Calculated properties

Q: What does r2SCAN meta-GGA give for K₂NbO₂F₃ (Pnma, orthorhombic)?
A: The stiffness matrix element C44 is 26.5 GPa, the stiffness matrix element C55 is 19.8 GPa and the stiffness matrix element C66 is 23.9 GPa.